Calculated properties

formula, space group, theory, result
B1 Cu1 S4 Zn2, No. 121, HSE06, cell volume (16 atoms) 271.8 Å³
Cl1 Cu2 H3 O3, No. 166, MACE-MPA-0 (machine-learned potential), unit-cell volume (hexagonal axes) 597.6 Å³; number of formula units Z 6; volume per atom 11.07 Å³
Ba3 Bi2 O12 Si3, No. 147, HSEsol, volume of the conventional unit cell 630.8 Å³; number of atoms in the cell 40
CaTe2, Pa-3, r²SCAN, volume of the unit cell 434.5 Å³; number of formula units Z 4
Na2CdS2, Pbcn, r²SCAN, unit-cell volume 476.6 Å³; number of atoms in the cell 20; volume per atom 23.83 Å³
hcp MoH, -, r²SCAN, volume of the unit cell (Z = 2) 34.84 Å³; volume per atom 8.710 Å³
TeAsBr, P3m1, HSE06+D3, unit cell volume 85.89 Å³; number of formula units Z 1
C2 N1 Th3, No. 164, r²SCAN, volume of the conventional unit cell 112.9 Å³; number of atoms in the cell 6
Ca1 In3 Y2, No. 123, r²SCAN, volume of the unit cell (Z = 1) 161.8 Å³; volume per atom 26.97 Å³
Se3 Te5 Zr4, No. 6, r2SCAN+D3(BJ), cell volume 347.8 Å³; number of formula units Z 1
Ti, Fm-3m, PBEsol, unit-cell volume 66.39 Å³; number of atoms in the cell 4; volume per atom 16.60 Å³
Hf2 Rh1 Zr1, No. 123, PBEsol, cell volume V 76.72 Å³; number of formula units Z 1; volume per atom 19.18 Å³